Calculated properties

| formula | space group | functional | result |
|---|---|---|---|
| In2GeS5 | Imm2 | r²SCAN+rVV10 | unit-cell volume (Z = 2) 360.0 Å³ |
| CoTi2Te5 | P-3m1, #164 | r²SCAN+rVV10 | cell volume V (16 atoms) 421.4 Å³ |
| KLiGa2As2 | P-6m2, #187 | DFT (r2SCAN) | cell volume (6 atoms) 133.0 Å³ |
| Ga8P3Sb5 | P3m1 | DFT (r2SCAN) | cell volume (16 atoms) 408.5 Å³; volume per atom 25.53 Å³ |
| PCl2F | Pnma, #62 | r²SCAN+rVV10 | unit-cell volume (Z = 4) 384.6 Å³; volume per atom 24.04 Å³ |
| Sr2NiH5 | I4mm, #107 | r²SCAN+rVV10 | unit-cell volume (Z = 2) 203.2 Å³ |
| Cs3CuWSeS4 | P21/m, #11 | r²SCAN+rVV10 | cell volume V 692.2 Å³; number of formula units Z 2 |
| Cd3ZnS4 | P-43m, #215 | PBE+D3(BJ) | unit cell volume 187.7 Å³; number of atoms in the cell 8 |